Calculated properties

Within HSEsol, KLiCd3S4 (space group R3m) is found to have a unit cell volume (hexagonal axes) of 635.0 Å³, a number of formula units Z of 3 and a volume per atom of 23.52 Å³.
Within LAK, GaAl3As2PSb (space group Pm) is found to have a unit cell volume (8 atoms) of 196.9 Å³ and a volume per atom of 24.62 Å³.
Within BEEF-vdW, SrBe2P2 (space group P-3m1) is found to have a unit cell volume (5 atoms) of 87.26 Å³ and a volume per atom of 17.45 Å³.
Within r2SCAN meta-GGA, ScMo6S8 (space group P1, #1) is found to have a unit cell volume (15 atoms) of 277.7 Å³ and a volume per atom of 18.51 Å³.
LaNi2Ge2 (space group I4/mmm, #139) was studied in DFT (PBEsol), where its unit cell volume (Z = 2) equals 168.8 Å³.
Within TM, fluorite-type SnO2 is found to have a unit cell volume (Z = 4) of 132.9 Å³ and a volume per atom of 11.08 Å³.
Within PET-OMat-S (machine-learned potential), CuGa4MnSe8 (space group R3m, #160) is found to have a unit cell volume (hexagonal axes) of 928.9 Å³ and a number of formula units Z of 3.
Within EAM (force field), gamma-CuTi-type TiAg is found to have a unit cell volume (4 atoms) of 70.80 Å³.
Within SevenNet-l3i5+D3(BJ) (machine-learned potential), SnSi3O8 (space group Immm) is found to have a unit cell volume (24 atoms) of 214.1 Å³.
Mg2SiS4 (space group P-3m1, #164) was studied in HSE06 hybrid DFT, where its unit cell volume (Z = 2) equals 278.5 Å³.
Zr2PdZn (space group P4/mmm, #123) was studied in PET-OMat-S (machine-learned potential), where its unit cell volume (4 atoms) equals 74.83 Å³.
In2PAs (space group I-42d, #122) was studied in DFT (PBEsol), where its unit cell volume equals 425.8 Å³ and its number of formula units Z equals 4.
Within r2SCAN meta-GGA, Mg2CdSe3 (space group Cc, #9) is found to have a unit cell volume (24 atoms) of 647.8 Å³.
Within DFT (PBE), CsCl-type TlI (space group Pm-3m, #221) is found to have a unit cell volume (Z = 1) of 78.71 Å³.
Within DFT (PBEsol), Fe3Cd (space group Pm-3n, #223) is found to have a unit cell volume of 105.5 Å³ and a number of atoms in the cell of 8.
Within r2SCAN+rVV10, La2SnSb (space group Cmcm) is found to have a unit cell volume (16 atoms) of 536.3 Å³.
cubic perovskite BaNbO3 (space group Pm-3m, #221) was studied in HSE06 hybrid DFT, where its unit cell volume equals 68.00 Å³, its number of atoms in the cell equals 5 and its volume per atom equals 13.60 Å³.
Al8P5Bi3 (space group Pm) was studied in MACE-MPA-0 (machine-learned potential), where its unit cell volume (16 atoms) equals 390.1 Å³.
Within r2SCAN+rVV10, Cs2SnTe2Se (space group C2/m, #12) is found to have a unit cell volume (Z = 4) of 1062 Å³.
Nb2PtAu (space group P4/mmm, #123) was studied in optB88-vdW, where its unit cell volume equals 68.20 Å³ and its number of atoms in the cell equals 4.
Within DFT-LDA, YMgGe (space group Cmcm, #63) is found to have a unit cell volume of 255.9 Å³, a number of atoms in the cell of 12 and a volume per atom of 21.32 Å³.
CsCdI3 (space group Pm-3m) was studied in MACE-MPA-0 (machine-learned potential), where its unit cell volume equals 221.6 Å³ and its number of formula units Z equals 1.
Within DFT (PBEsol), Co2Cu2Al3 (space group I4mm, #107) is found to have a unit cell volume (14 atoms) of 165.5 Å³.
AgMnP2S6 (space group C2, #5) was studied in r2SCAN+rVV10, where its unit cell volume equals 411.8 Å³, its number of atoms in the cell equals 20 and its volume per atom equals 20.59 Å³.
Within SevenNet-l3i5 (machine-learned potential), SrAl2Ga2S7 (space group P-1) is found to have a unit cell volume (24 atoms) of 599.9 Å³.
Within r2SCAN meta-GGA, NaHg2O2Br (space group P6222, #180) is found to have a unit cell volume of 369.4 Å³ and a number of formula units Z of 3.
Within LC-ωPBE, RbLuPo2 (space group R-3m, #166) is found to have a unit cell volume (hexagonal axes, 12 atoms) of 457.4 Å³.
Within HSE06 hybrid DFT, Hf3Si3N8 (space group C2, #5) is found to have a unit cell volume of 322.5 Å³ and a number of atoms in the cell of 28.
Y2TaNbSi2 (space group P-4m2, #115) was studied in SCAN, where its unit cell volume (6 atoms) equals 123.8 Å³.
InGaAl2P4 (space group P3m1, #156) was studied in SevenNet-l3i5 (machine-learned potential), where its unit cell volume equals 177.0 Å³ and its number of formula units Z equals 1.
Nb4Rh (space group R-3m, #166) was studied in r2SCAN meta-GGA, where its unit cell volume (hexagonal axes, 15 atoms) equals 255.7 Å³.
BaMoAsO6 (space group P312, #149) was studied in r2SCAN+U, where its unit cell volume equals 130.9 Å³ and its number of atoms in the cell equals 9.